Simulation summary

Formula	Symmetry	System	Method	Result
Mg$_{3}$ZnO$_{4}$	Cmmm	Mg vacancy (V$_{\mathrm{Mg}}$), 2a (0, 0, 0)	r2SCAN with HSE06 band edges	spectral width of the emission at T = 300 K (e⁻ capture, initial q = -1) 0.63 eV
C$_{22}$H$_{30}$O$_{4}$S$_{2}$Si$_{2}$	P$\bar{1}$	-	r2SCAN+rVV10 shifted to the HSE06 gap	calculated onset energy in excess of the band gap E$_{g}$ 0.00 eV; direct-transition absorption onset at α = 10 × 10⁴ cm⁻¹ 3.25 eV; direct contribution to the absorption coefficient at 589 nm 0.00 per μm